formula & symmetry & functional & remark & result \\
\hline
TiNi4Ir & C2/m & DFT (r2SCAN) & - & total magnetic moment 0.58 μB per formula unit \\
CaTi2O5 & C2/m & DFT-PBEsol & - & total spin moment 0.00 μB/formula unit \\
ReBr2Cl2 & Fdd2 & r2SCAN+rVV10 & - & net magnetic moment 0.00 μB per formula unit \\
BaAg2 & Imma & DFT-PBEsol & - & magnetic moment per formula unit 0.00 μB \\
K2O2 & Cmce & hybrid DFT (HSE06) & - & magnetic moment 0.00 μB per formula unit \\
CdMnO2 & P3m1 & optB88-vdW & not the ground state & net magnetic moment per formula unit 4.84 μB \\
HfCl2 & P63/mmc & r2SCAN+D4 & - & total magnetic moment 0.00 μB per formula unit \\
Pt2ZnGa & P4/mmm & DFT (r2SCAN) & - & total spin moment per formula unit 0.00 μB \\
Tl3AsS3 & R3m & r2SCAN+rVV10 & - & total spin moment per formula unit 0.00 μB \\
Sr2NiO4 & Fd-3m & r2SCAN+U & - & net moment 4.00 μB/formula unit \\
Sc3ReOs2Ge2B & Amm2 & DFT (r2SCAN) & - & total spin moment 0.00 μB/formula unit \\
LiPb3BiO5 & Cm & hybrid DFT (HSE06) & - & total magnetic moment 0.00 μB/formula unit \\
Zr2Pd2N & P-3m1 & DFT (r2SCAN) & - & magnetic moment 0.00 μB/formula unit \\
ThCr2Si2-type SrCo2P2 & I4/mmm & DFT (LDA) & - & net magnetic moment 0.68 μB/formula unit \\
NbCo6Al5 & Cmmm & DFT (r2SCAN) & - & net moment 0.00 μB per formula unit \\
ilmenite-type MnSnO3 & R-3 & LAK & - & magnetic moment per formula unit 0.00 μB \\
NbRu2CoAl2 & Pmma & MS-B86bl & - & magnetic moment 0.12 μB per formula unit \\
CuPd2O3 & Cmme & r2SCAN+U & the magnetic order is undecided & magnetic moment per formula unit 0.00 μB \\
Y2MgRu3 & R-3m & DFT (r2SCAN) & the magnetic order is undecided & total spin moment 1.97 μB/formula unit \\
KH4BO4 & I-4 & DFT (r2SCAN) & - & net moment 0.00 μB/formula unit \\
Co5Ga6 & Immm & DFT-PBEsol & - & net magnetic moment 0.00 μB/formula unit \\
Ag2BiGeO5 & P21/c & r2SCAN+rVV10 & - & magnetic moment 0.00 μB/formula unit \\
MnCoPdAu6 & Cm & r2SCAN+rVV10 & another spin order may be lower & magnetic moment per formula unit 6.62 μB \\
Er2CuO4 & I4/mmm & rMS-RPBEl & other calculations of this phase find no net moment & total spin moment 5.92 μB/formula unit \\